DFT results

With PET-MAD-S 1.6 (machine-learned potential), we obtain for FrBiF6 (R-3) a lowest Γ-point phonon frequency excluding acoustic modes (imaginary reported as negative) of 47.97 cm-1. With r²SCAN+rVV10 with HSE06 band edges, we obtain for hexagonal BN(0001) on a cubic TiCoSb(110) substrate a valence band offset (BN relative to TiCoSb) of -2.19 eV and a conduction band offset (BN relative to TiCoSb) of 1.93 eV. With r²SCAN, we obtain for Ta4Cr3 (P6/mmm) a ΔE_f of 0.07 eV atom⁻¹. Calculations on Mg15MoSi16O48 (Cm) with r²SCAN yield a ΔE_f of -2.74 eV atom⁻¹. With r²SCAN shifted to the HSE06 gap, we obtain for CsMg3ZnP3 (Pmm2) a refractive index along the a axis at 589 nm of 3.01, a b-axis refractive index at 589 nm of 2.88 and a n (E ∥ c, λ = 589 nm) of 2.87. Calculations on diffusion of the S_As-V_As complex in zinc-blende aluminum arsenide (q = -2) with HSE06 yield a 3D migration barrier of 2.76 eV and a maximum saddle-point energy of jumps in which the solute moves of 2.35 eV. Calculations on a neutral interstitial O atom in Sc3Cu2Zn (P-3m1) (36-atom cell, μ_i = μ_i(pure element)) with SOGGA (remark: doubtful: it includes the strain energy of another functional's geometry) yield a formation energy E_f of -4.29 eV. Calculations on MoRu3P2 (Pmc2_1) with r²SCAN yield a reflectivity at 450 nm of 54 %, a reflectivity at 550 nm of 59 %, a reflectivity at 633 nm of 60 % and a reflectivity at 650 nm of 59 %. Calculations on Ba2BiAlO6 (Fm-3m) (temp. 300 K) with r²SCAN yield a median free path ℓ of the phonons that carry heat of 18 nm, a median group speed of heat-conducting phonon modes of 3.2 km s⁻¹ and a median relaxation time of heat-carrying phonons of 6.8 ps. Calculations on WMoSi4 (C2/m) with r²SCAN yield a volume-specific absorption cross-section σ_abs/V of a small sphere in H₂O (400–700 nm) of 3.1 μm²/μm³ and a volume-specific absorption cross-section σ_abs/V of a small sphere in H₂O (700–1350 nm) of 1.3 μm²/μm³. With r²SCAN, we obtain for Ta2Nb2Mn (I4/mmm) a stiffness coefficient c11 of 331 GPa, a stiffness coefficient c12 of 156 GPa, a stiffness coefficient c13 of 140 GPa, a stiffness coefficient c33 of 300 GPa, a stiffness coefficient c44 of 64.8 GPa and a stiffness coefficient c66 of 54.7 GPa. Calculations on Ni3InN (Pm-3m) with r²SCAN yield a theoretical density of 8.96 g/cm3, an energy above the convex hull of competing phases of -37 meV per atom, a cohesive energy (E_coh) of 4.35 eV atom⁻¹ and a density of states at the Fermi level of 0.30 per eV per atom. With r²SCAN+rVV10, we obtain for rhombohedral RbErS2(10-11) covered by cubic TaC(100) a minimum atom–atom distance between film and substrate of 2.76 angstrom and an interface dipole Δ of 1.81 eV. Calculations on Sr2PdAuGa4 (Amm2) with r²SCAN yield a compression modulus of 55 GPa. Calculations on Mg2Ir2Al (Immm) with r²SCAN yield a volume-specific absorption cross-section σ_abs/V of a small sphere in H₂O (400–700 nm) of 19 μm²/μm³ and a volume-specific absorption cross-section σ_abs/V of a small sphere in H₂O (700–1350 nm) of 5.5 μm²/μm³. With r²SCAN+rVV10, we obtain for amorphous Ga9Ge7Te84 (remark: a learned potential made the glass; this method failed its lab check; its conductivities tend to be low) an Allen-Feldman thermal conductivity at 100 K of 0.125 W m-1 K-1, an Allen-Feldman thermal conductivity at 150 K of 0.129 W m-1 K-1, an Allen-Feldman thermal conductivity at 200 K of 0.131 W m-1 K-1, an Allen-Feldman thermal conductivity at 250 K of 0.131 W m-1 K-1, an Allen-Feldman thermal conductivity at 400 K of 0.132 W m-1 K-1 and an Allen-Feldman thermal conductivity at 500 K of 0.132 W m-1 K-1.